Simulation summary

Q: What does r²SCAN+rVV10 give for a dilute Fe solute in La3TiBi5 [P63/mcm] (remark: it replaces Ti; with a chemical potential of -0.76 eV for the replaced atom)?
A: The heat of solution with respect to the pure elemental solute is 1.22 eV.